First-principles data

We ran r2SCAN on Mn<sub>5</sub>Co<sub>6</sub>Ga [P-3m1] and found that its density is 8.30 g/cm^3, its formation energy with respect to competing phases is 48 meV/atom, its cohesive energy per atom is 4.10 eV atom⁻¹ and its DOS(E<sub>F</sub>) is 0.63 per eV per atom.
When Li<sub>6</sub>RuN<sub>4</sub> [P4<sub>2</sub>/nmc] is calculated with r2SCAN, the formation energy relative to the convex hull is 0.0 meV/atom, the cohesive energy per atom is 3.67 eV atom⁻¹ and the density is 3.11 g/cm^3.
We ran r2SCAN+rVV10 on Rb<sub>2</sub>PmYSe<sub>4</sub> [P2/m] and found that its density of states effective mass for electrons is 1.2 m₀, its effective density of states at the conduction band edge at 300 K is 3.4e+19 cm^-3, its splitting between the lowest and second-lowest conduction bands is 0.01 eV, its valence-band hole effective mass is 0.74 m₀, its valence-band density-of-states effective mass is 1.4 m₀ and its hole effective density of states (Nv) at 300 K is 4.3e+19 cm^-3.
When R-3m Pt3Te4(0001) on P63mc AlN(10-10) is calculated with r2SCAN+rVV10 with HSE06 band edges (remark: this method failed a lab check: a barrier's change between two metals on one substrate), the Φ<sub>Bn</sub> is 3.62 eV and the Φ<sub>Bp</sub> is 2.03 eV.
When Ru<sub>2</sub>SbAs<sub>3</sub> [Pm] is calculated with r2SCAN, the centre wavenumber of the strongest Raman band is 225 cm⁻¹, the percentage contribution of the strongest mode to the total integrated Raman intensity is 21, the differential Raman cross section per unit volume of the strongest line is 3200 ×10⁻⁹ per cm per sr, the sum of the scattering efficiencies of all Raman lines is 15000 ×10⁻⁹ per cm per sr and the average high-frequency dielectric constant ε<sub>∞</sub> is 20.89.
When ZrTa<sub>2</sub>Pd<sub>9</sub> [I4/mmm] is calculated with r2SCAN, the Re ε<sub>r</sub> at 633 nm wavelength is 17 and the imaginary dielectric function ε<sub>2</sub>(633 nm) is 23.
We ran r2SCAN+U on Mn<sub>6</sub>O<sub>5</sub>F<sub>7</sub> [Amm2] and found that its magnetic moment per atom is 0.00 Bohr magnetons per atom.
We ran r2SCAN+rVV10 on a film of P-4m2 AlInP<sub>2</sub>(100) [zincblende (110)] on P-4m2 InGaAs<sub>2</sub>(112) [zincblende (110)], coincidence cell 3 and found that its separation work is 1.82 J/m^2, its min. cross-interface atomic distance is 2.39 Å and its interfacial dipole step Δ<sub>dip</sub> is 0.18 eV.
We ran r2SCAN with HSE06 band edges on Cu-site Tm in Cu<sub>2</sub>Ga<sub>2</sub>TeS<sub>3</sub> [C2] (remark: further charges may be stable) and found that its photoluminescence linewidth at 300 K for recombination of a valence-band hole with the defect in charge state +1 is 0.41 eV.
We ran r2SCAN on SrAg<sub>2</sub>ZnIn [Imm2] and found that its average Bader charge of Sr is 1.42 e, its average Bader charge of Ag is -0.55 e, its average Bader charge of Zn is -0.24 e and its average Bader charge of In is -0.08 e.
We ran HSE06 on BeP<sub>2</sub> [C2/c] and found that its calculated minimum vertical gap between the valence and conduction bands is 1.64 eV.
When Ba<sub>2</sub>RuRhSi<sub>2</sub> [P-4m2] is calculated with r2SCAN+rVV10, the occupation n_5p per Ba atom is 6.0, the mean energy of the filled barium 5p states measured from the Fermi level is -13.93 eV, the occupation n_4d per Ru atom is 7.6, the mean energy of the filled ruthenium 4d states measured from the Fermi level is -2.42 eV, the occupation n_4d per Rh atom is 8.5 and the mean energy of the filled rhodium 4d states measured from the Fermi level is -3.05 eV.
We ran G₀W₀@r2SCAN (with r2SCAN's spin-orbit coupling added) on InGeTe<sub>3</sub> [R-3] and found that its calculated G0W0+SOC direct band gap is 1.13 eV and its calculated energy of the minimum direct gap above E<sub>g</sub> in G₀W₀ with SO coupling is 0.06 eV.
We ran PBEsol on Co<sub>2</sub>NiGa<sub>3</sub> [P-3m1] and found that its magnetic moment per atom is 0.14 Bohr magnetons per atom.
When Er<sub>2</sub>Ni<sub>2</sub>In [P4/mbm] is calculated with r2SCAN, the plasma energy ħω_p is 3.93 eV, the Fermi-surface rms average of v<sub>F</sub> is 4.53 ×10⁵ m/s, the product of electrical resistivity ρ and carrier mean free path λ is 15.8 ×10⁻¹⁶ Ω m², the smallest principal plasma frequency is 3.59 eV, the ħω_p (max) is 4.53 eV and the ρ × λ (best axis) is 12.7 ×10⁻¹⁶ Ω m².
We ran r2SCAN with HSE06 band edges on F-site Cl in ZnRhF<sub>5</sub> [C2/c] (Wyckoff 4e, fractional coordinates (0, 0.12, 0.25), defect formation energy minimized over allowed chemical potentials) and found that its formation energy in the 0 charge state with the Fermi level at the valence band maximum is 0.58 eV.
When a pair made of Zr-site Sc and O-site C in monoclinic ZrO<sub>2</sub> [P2<sub>1</sub>/c] is calculated with HSE06 (remark: C_O–Sc_Zr(+3) has rearranged away from the named sites), the metastable (3+/4+) thermodynamic transition level above the valence band edge is 1.75 eV, the metastable (3+/4+) thermodynamic transition level below the conduction band edge is 3.46 eV, the metastable (2+/3+) thermodynamic transition level above the valence band edge is 3.28 eV and the metastable (2+/3+) thermodynamic transition level below the conduction band edge is 1.93 eV.
We ran HSE06 on a neutral Fr vacancy in FrCu<sub>3</sub>S<sub>2</sub> [P-3m1] (36 atoms per supercell, pure elements as reference) (remark: doubtful: the run may have ended in a false, metastable or unconverged electronic or spin state) and found that its defect formation enthalpy ΔH<sub>f</sub> is 3.76 eV.
We ran r2SCAN on Y<sub>5</sub>Cr<sub>2</sub>C<sub>7</sub> [Cmmm] and found that its logarithmic derivative of the magnetic moment with respect to volume is 1.92 and its hydrostatic bulk modulus is 121 GPa.
We ran r2SCAN on BaSm2Ti3O10 [Cmcm] and found that its nearest-neighbour Ti–O distance is 1.75 Å, its nearest-neighbour Sm–O distance is 2.37 Å and its nearest-neighbour Ba–O distance is 2.66 Å.
When Cs<sub>2</sub>CaBr<sub>2</sub>I<sub>2</sub> [I4/mmm] is calculated with PET-OMat-S (machine-learned potential), the V/N is 46.6 Å^3/atom.
We ran r2SCAN+U on K<sub>2</sub>NpI<sub>4</sub>Cl<sub>2</sub> [C2/m] and found that its V/N is 40.6 Å^3/atom.
We ran r2SCAN on LaMnGa3 [I-4m2] and found that its ρλ along the worst axis is 22.2 ×10⁻¹⁶ Ω m² and its transport spin polarization is 20 %.
We ran r2SCAN+rVV10 on CaAg<sub>2</sub>GeSe<sub>4</sub> [I222] and found that its hole eff. mass (c direction) is 0.22 m₀, its m<sub>h</sub>* (∥ a) is 0.28 m₀ and its b-axis hole mass m<sub>h</sub>,b is 1.1 m₀.